DFT results

In12C2P3N (P1, #1)
functional: r2SCAN
cell volume V (Z = 1): 370.3 Å³

PdCoGe2 (Pmm2, #25)
functional: MACE-MPA-0 (machine-learned potential)
cell volume V: 57.75 Å³
number of atoms in the cell: 4

Cs2Sb2STe2Se (P1, #1)
functional: HSE06
cell volume V: 357.0 Å³
number of atoms in the cell: 8

Cd2Sn2TeI6 (P-3m1, #164)
functional: r2SCAN+rVV10
cell volume V (11 atoms): 401.2 Å³
volume per atom: 36.47 Å³

CdBe7S5Se3 (P3m1, #156)
functional: PBEsol
cell volume V (Z = 1): 262.6 Å³

Na2ZrS3 (C2/m, #12)
functional: rev-vdW-DF2
cell volume V (Z = 4): 499.7 Å³
volume per atom: 20.82 Å³

Ta5NbRu6 (C2/m, #12)
functional: PBEsol
cell volume V: 372.8 Å³
number of formula units Z: 2

CoVAl (I4mm, #107)
functional: BEEF-vdW
cell volume V: 75.27 Å³
number of formula units Z: 2

BaBe3O4 (P-62c, #190)
functional: r2SCAN
cell volume V: 172.8 Å³
number of atoms in the cell: 16
volume per atom: 10.80 Å³

Al4Te5S (Cm, #8)
functional: r2SCAN
cell volume V: 659.6 Å³
number of atoms in the cell: 20

FeMn3Al4 (P4/mmm, #123)
functional: PBEsol
remark: doubtful: it relaxed to a cell whose proportions differ from the given one's by over 8%
cell volume V (Z = 1): 97.73 Å³

TaNbCo3Ni3 (Amm2)
functional: PET-OMat-S (machine-learned potential)
cell volume V: 194.3 Å³
number of formula units Z: 2

ZrTi3N4 (R-3m, #166)
functional: PBE
cell volume V (hexagonal axes): 245.2 Å³
number of formula units Z: 3
volume per atom: 10.22 Å³

Cs7KPdP (Pm, #6)
functional: r2SCAN
cell volume V (Z = 2): 1715 Å³

Ni3Sn2Sb2 (C2/m)
functional: PBEsol
cell volume V (Z = 2): 248.8 Å³

AlTa2O6 (P4_2/mnm, #136)
functional: PBE0
cell volume V (18 atoms): 191.9 Å³